{"formula": "AgSrP", "sg": "P63/mmc, hexagonal", "case": "Si_P defect", "xc": "r2SCAN with HSE06 band edges", "transition level ε(0/-) measured from the VBM [eV]": 0.01, "transition level ε(0/-) measured down from the CBM [eV]": 0.88}
{"formula": "ScY3O6", "sg": "Cmc21, orthorhombic", "case": "Ni_Sc defect", "xc": "HSE06", "transition level ε(0/-) measured from the VBM [eV]": 1.95, "transition level ε(0/-) measured down from the CBM [eV]": 3.44, "transition level ε(-/2-) measured from the VBM [eV]": 3.22, "transition level ε(-/2-) measured down from the CBM [eV]": 2.17, "transition level ε(2-/3-) measured from the VBM [eV]": 5.15, "transition level ε(2-/3-) measured down from the CBM [eV]": 0.25}
{"formula": "GaInBa2O5", "sg": "Imma, orthorhombic", "case": "N_O defect, direct coordinates 0.25 0.25 0.25, Wyckoff symbol 4c", "xc": "HSE06", "transition level ε(0/-) measured from the VBM [eV]": 1.31, "transition level ε(0/-) measured down from the CBM [eV]": 1.60}
{"formula": "HfZrO4", "sg": "P-4m2", "case": "Al on Zr's site", "xc": "r2SCAN with HSE06 band edges", "transition level ε(+/-) measured from the VBM [eV]": 1.32, "transition level ε(+/-) measured down from the CBM [eV]": 4.64}
{"formula": "SnAl4Se7", "sg": "Pc, monoclinic", "case": "N_Se defect, 2a (0.21, 0.24, 0.93)", "xc": "r2SCAN+rVV10 with HSE06 band edges", "remark": "further charges may be stable", "transition level ε(0/-) measured from the VBM [eV]": 0.60, "transition level ε(0/-) measured down from the CBM [eV]": 2.61}
{"formula": "strontium yttrium oxide", "sg": "Cmcm, orthorhombic", "case": "Zr_Y defect", "xc": "r2SCAN with HSE06 band edges", "remark": "further charges may be stable", "transition level ε(+/0) measured from the VBM [eV]": 4.08, "transition level ε(+/0) measured down from the CBM [eV]": 0.62}
{"formula": "Pb2BO3Br", "sg": "P321, trigonal", "case": "H_i defect", "xc": "r2SCAN with HSE06 band edges", "transition level ε(+/-) measured from the VBM [eV]": 2.71, "transition level ε(+/-) measured down from the CBM [eV]": 1.57}
{"formula": "Li3BN2", "sg": "P21/c", "case": "interstitial H", "xc": "r2SCAN with HSE06 band edges", "transition level ε(+/-) measured from the VBM [eV]": 2.69, "transition level ε(+/-) measured down from the CBM [eV]": 2.02}
{"formula": "fluorite calcium fluoride", "case": "Ca_i defect", "xc": "HSE06", "transition level ε(2+/+) measured from the VBM [eV]": 8.42, "transition level ε(2+/+) measured down from the CBM [eV]": 1.03, "transition level ε(+/0) measured from the VBM [eV]": 9.34, "transition level ε(+/0) measured down from the CBM [eV]": 0.11}
{"formula": "β-gallium oxide", "sg": "C2/m, monoclinic", "case": "(N_O + Ge_Ga) complex", "xc": "r²SCAN", "remark": "Ge_Ga–N_O(+5) is lower with its parts further apart; Ge_Ga–N_O(+5) may not be converged; the host may rearrange around Ge_Ga–N_O(+3)", "transition level ε(5+/3+) measured from the VBM [eV]": -0.41}
{"formula": "Li2HPO3·H2O", "sg": "P21/c, monoclinic", "case": "F_O defect, Wyckoff position 4e at (0.26, 0.14, 0.25)", "xc": "HSE06", "transition level ε(+/-) measured from the VBM [eV]": 4.05, "transition level ε(+/-) measured down from the CBM [eV]": 3.87}
{"formula": "beta-silicon nitride", "case": "Br_N defect, 2c site (1/3, 2/3, 0.25)", "xc": "r2SCAN with HSE06 band edges", "remark": "further charges may be stable", "transition level ε(2+/+) measured from the VBM [eV]": 2.39, "transition level ε(2+/+) measured down from the CBM [eV]": 3.38, "transition level ε(+/0) measured from the VBM [eV]": 3.15, "transition level ε(+/0) measured down from the CBM [eV]": 2.62}
{"formula": "CuAg2AsO4", "sg": "P1, triclinic", "case": "Mo_As defect", "xc": "r2SCAN with HSE06 band edges", "remark": "further charges may be stable", "transition level ε(+/0) measured from the VBM [eV]": 0.99, "transition level ε(+/0) measured down from the CBM [eV]": 0.11}
{"formula": "zincblende boron phosphide", "sg": "F-43m, cubic", "case": "Cu_i defect", "xc": "HSE06", "transition level ε(+/0) measured from the VBM [eV]": 1.91, "transition level ε(+/0) measured down from the CBM [eV]": 0.06}
{"formula": "HfGe2O6", "sg": "C2/c, monoclinic", "case": "H_i defect", "xc": "DD-RSH-CAM", "transition level ε(+/-) measured from the VBM [eV]": 6.18, "transition level ε(+/-) measured down from the CBM [eV]": 1.96}
{"formula": "half-Heusler ScAuSn", "sg": "F-43m", "case": "Zr on Sc's site", "xc": "HSE06", "remark": "further charges may be stable", "transition level ε(+/0) measured from the VBM [eV]": 0.29, "transition level ε(+/0) measured down from the CBM [eV]": 0.02}
{"formula": "Cs2Te3", "sg": "Cmc21, orthorhombic", "case": "H_i defect", "xc": "r2SCAN+rVV10 with HSE06 band edges", "transition level ε(+/0) measured from the VBM [eV]": 0.74, "transition level ε(+/0) measured down from the CBM [eV]": 0.43, "transition level ε(0/-) measured from the VBM [eV]": 1.05, "transition level ε(0/-) measured down from the CBM [eV]": 0.11}
{"formula": "AgInGeTe4", "sg": "I-4", "case": "interstitial H", "xc": "HSE06", "transition level ε(+/-) measured from the VBM [eV]": 0.94, "transition level ε(+/-) measured down from the CBM [eV]": 0.41}
{"formula": "trirutile magnesium tantalate", "case": "O_i defect", "xc": "r2SCAN with HSE06 band edges", "remark": "further charges may be stable", "transition level ε(0/-) measured from the VBM [eV]": 2.55, "transition level ε(0/-) measured down from the CBM [eV]": 1.85, "transition level ε(-/2-) measured from the VBM [eV]": 2.57, "transition level ε(-/2-) measured down from the CBM [eV]": 1.84}
{"formula": "Sr6SeS5", "sg": "C2/m, monoclinic", "case": "Se_i defect", "xc": "DD-RSH-CAM", "transition level ε(2+/0) measured from the VBM [eV]": 0.76, "transition level ε(2+/0) measured down from the CBM [eV]": 3.38}
{"formula": "HfO2", "sg": "Pca21", "case": "Al on Hf's site next to Ta on Hf's site", "xc": "HSE06", "remark": "some electrons of Al_Hf–Ta_Hf(-5) may be the host's own; Al_Hf–Ta_Hf(-5) may not be converged; some electrons of Al_Hf–Ta_Hf(-6) may be the host's own; Al_Hf–Ta_Hf(-6) may not be converged", "transition level ε(5-/6-) measured from the VBM [eV]": 5.74, "transition level ε(5-/6-) measured down from the CBM [eV]": 0.34}
{"formula": "SrTiO3", "sg": "R-3c", "case": "Cl on O's site", "xc": "HSE06", "remark": "By its imaginary polar vibration the perfect crystal would distort at 0 K, and these numbers are for the undistorted form", "transition level ε(+/0) measured from the VBM [eV]": 3.40, "transition level ε(+/0) measured down from the CBM [eV]": 0.00}
{"formula": "zinc arsenate", "sg": "P21/c, monoclinic", "case": "Mo_As defect", "xc": "HSE06", "transition level ε(+/0) measured from the VBM [eV]": 3.66, "transition level ε(+/0) measured down from the CBM [eV]": 0.72, "transition level ε(0/-) measured from the VBM [eV]": 3.94, "transition level ε(0/-) measured down from the CBM [eV]": 0.44}
{"formula": "CuAu-ordered GaAlAs2", "sg": "P-4m2", "case": "As vacancy", "xc": "HSE06", "transition level ε(3+/+) measured from the VBM [eV]": 0.21, "transition level ε(3+/+) measured down from the CBM [eV]": 1.63, "transition level ε(+/0) measured from the VBM [eV]": 1.12, "transition level ε(+/0) measured down from the CBM [eV]": 0.72, "transition level ε(0/-) measured from the VBM [eV]": 1.14, "transition level ε(0/-) measured down from the CBM [eV]": 0.71}